Q: What does DFT (PBE) give for Cs5GdS4 (space group Pmmn, #59)?
A: The maximum local moment m_max is 6.90 Bohr magnetons, the μ_0M_s is 0.18 T and the FM stabilisation energy against the most favourable competing order is 0.0 meV per magnetic atom.